Simulation summary

Calculations on the monoclinic BaBiO3 (10-1)/cubic ZnGa2O4 (110) interface with r2SCAN+rVV10 with HSE06 band edges yield a valence offset (film less substrate) of 2.07 eV and a conduction offset (film less substrate) of -1.76 eV.

Calculations on RbCdP (P63/mmc) with r2SCAN + SOC yield a valence spin splitting of 0.00 meV, a valence spin splitting coefficient α of 0.00 eV Å, a conduction spin splitting of 0.00 meV and a conduction spin splitting coefficient α of 0.00 eV Å.

With HSE06, we obtain for O incorporated on the N sublattice (5-fold site) in Nb4N5 (I4/m) (substitution level 1/20) a density of states within about 0.4 eV of the Fermi level of 0.161 states/eV per atom.

With r2SCAN+rVV10, we obtain for the (102) surface of BaCu2Te2 (I4/mmm) a surface energy of 0.44 J/m2.

Calculations on CdAg2SiSe2S2 (Fmm2) with HSE06 + SOC yield a undoped Seebeck coefficient (a, 900 K) of -248 μV/K, a undoped Seebeck coefficient (b, 900 K) of -749 μV/K and a undoped Seebeck coefficient (c, 900 K) of -880 μV/K.

With r2SCAN+rVV10 with HSE06 band edges, we obtain for the cubic KMnF3 (110)/orthorhombic GdScO3 (001) interface (remark: 4f levels left out) a valence offset (film less substrate) of 0.09 eV and a conduction offset (film less substrate) of -1.12 eV.

With PET-OMat-S (machine-learned potential), we obtain for Cr2W (I4/mmm) a volume of 13.2 Å³/atom.

Calculations on AlZnLa3SeS6 (P63) with HSE06 yield a calculated least direct gap of 3.34 eV and a calculated band gap with spin-orbit coupling of 3.03 eV.

With r2SCAN+rVV10, we obtain for C26H26BrN3O3 (P1) a mean Bader charge (C) of 0.22 e, a mean Bader charge (H) of 0.06 e, a mean Bader charge (O) of -1.20 e, a mean Bader charge (N) of -1.24 e and a mean Bader charge (Br) of -0.07 e.

With r2SCAN+rVV10, we obtain for YIn3S6 (P21/m) a density of 4.84 g/cm³, an energy above competing phases of 19 meV/atom and a cohesive energy of 4.24 eV/atom. Measurements on YIn3S6 (orthorhombic, Pbam) find a density of 4.38 g/cm³ (directly measured density).

With r²SCAN, we obtain for Sc3Ge7 (Cmmm) a calculated band gap of 0.00 eV.

Calculations on Sc6GaAs2 (P-62m) with r²SCAN yield a quadrupole coupling size (As) of 16.6 MHz and a highest NQR line (As) of 8.31 MHz.

With GGA-PBEsol, we obtain for CsRbTe (P4/nmm) a static dielectric constant of 6.1.

Calculations on Cl on S's site in KCuS (Pnma) with HSE06 yield a transition level above valence band (+1/-1) of 2.01 eV and a transition level below conduction band (+1/-1) of 0.94 eV.

With r2SCAN+U, we obtain for SnAl2FeO6 (P1) a hole mass (at 19° from the normal to the bc plane) of 25 m_e and a hole mass (at 3° from b) of 32 m_e.

With r2SCAN+rVV10 shifted to the HSE06 gap, we obtain for C16H4N2S2F6 (P-1) a refractive index at 589 nm (at 28° from a) of 1.55, a refractive index at 589 nm (at 28° from b) of 2.05 and a refractive index at 589 nm (at 23° from c) of 2.87.

With r2SCAN+U+rVV10, we obtain for C4H16Mn2N2O14P2 (P21/c) a mean electron effective mass of 10.00 m_e.

Calculations on Bi2MoO6 (P21/c) with GGA-PBE yield a calculated least direct gap of 2.68 eV.

Calculations on AuCa2P (R3m) with MS2 (remark: doubtful: it includes the strain energy of another functional's geometry) yield a formation energy of -0.82 eV/atom.

Calculations on wolframite-type MoMgO4 with r2SCANh yield an electronic permittivity of 4.27, a lowest optical vibration at Γ of 111 cm⁻¹ and a highest vibration at Γ, with the longitudinal shift of 947 cm⁻¹.

With r²SCAN, we obtain for Y incorporated on the Ge site in a-Ge33.33O66.67 (mean value for the sites sampled) (remark: the same calculation in HSE06 failed its lab check; a learned potential made the glass) a transition level above valence band (0/-1) of 1.29 eV.

Calculations on ordered Ga0.5Al0.5As (Pmm2) with r²SCAN yield a bulk modulus of 75 GPa.

Calculations on SrCaPb2S4 (Imma) with LDA (remark: doubtful: it includes the strain energy of another functional's geometry) yield a formation energy of -1.56 eV/atom.

With r²SCAN, we obtain for BaRhZnIn (R3m) a states at the Fermi level of 0.83 per eV per atom.